Calculated properties

formula & space group & system & functional & remark & result \\
\hline
CsAg2BiS3 & #14 & - & r2SCAN+rVV10 & - & shear modulus 9.8 GPa; Young's modulus 26.6 GPa; Poisson ratio 0.36; density 5.92 g/cm³; hydrostatic bulk modulus 32.9 GPa; universal anisotropy index 6.2 \\
In2Se3 & Imm2 & Zn on In's site, in the growth that favours it most & r2SCAN+rVV10 with HSE06 band edges & further charges may be stable & formation energy with Fermi level at valence band top (charge 0) 0.64 eV; formation energy with Fermi level at valence band top (charge -1) 1.15 eV \\
CsZnMnF6 & #74 & - & r2SCAN+U & - & distance to the next valence band of its spin 0.00 eV \\
SrNdGaO4 & #107 & - & an optimally tuned hybrid & 4f levels left out & theoretical band gap 5.69 eV \\